Computed values

Task: estimate the r²SCAN result for Mg2PdBi (#51).
Answer: spectral width of the indefinite-permittivity range 0.00 eV and mean ε2 over 800–2500 nm (interband only, no Drude term) 39

Q: What does r²SCAN give for Sr2Ru2Rh3B4 (#69)?
A: The spectral width of the indefinite-permittivity range is 0.00 eV and the mean ε2 over 800–2500 nm (interband only, no Drude term) is 25.

Q: What does r²SCAN give for Y3Cu2 (#65)?
A: The spectral width of the indefinite-permittivity range is 0.00 eV and the mean ε2 over 800–2500 nm (interband only, no Drude term) is 40.

Q: What does r²SCAN give for AlB2-type niobium diboride (#191)?
A: The spectral width of the indefinite-permittivity range is 0.00 eV and the mean ε2 over 800–2500 nm (interband only, no Drude term) is 28.

Task: estimate the r²SCAN result for EuRh3B2 (#191).
Answer: spectral width of the indefinite-permittivity range 0.00 eV and mean ε2 over 800–2500 nm (interband only, no Drude term) 29

Task: estimate the r²SCAN+rVV10 result for CsTa4S8 (#166).
Answer: spectral width of the indefinite-permittivity range 0.91 eV and mean ε2 over 800–2500 nm (interband only, no Drude term) 5.1

Q: What does r²SCAN give for Y2NiAl7 (#109)?
A: The spectral width of the indefinite-permittivity range is 0.00 eV and the mean ε2 over 800–2500 nm (interband only, no Drude term) is 44.

Task: estimate the r²SCAN result for LaPd2SnAs (#129).
Answer: spectral width of the indefinite-permittivity range 0.00 eV and mean ε2 over 800–2500 nm (interband only, no Drude term) 32

Task: estimate the r²SCAN result for Y2RuPdC (#123).
Answer: spectral width of the indefinite-permittivity range 0.00 eV and mean ε2 over 800–2500 nm (interband only, no Drude term) 22

Q: What does r²SCAN give for SrYSi3 (Cmcm)?
A: The spectral width of the indefinite-permittivity range is 0.00 eV and the mean ε2 over 800–2500 nm (interband only, no Drude term) is 29.

Q: What does r²SCAN give for YAu2Ga (#166)?
A: The spectral width of the indefinite-permittivity range is 0.00 eV and the mean ε2 over 800–2500 nm (interband only, no Drude term) is 38.

Q: What does r²SCAN give for CaPdAl (#189)?
A: The spectral width of the indefinite-permittivity range is 0.00 eV and the mean ε2 over 800–2500 nm (interband only, no Drude term) is 41.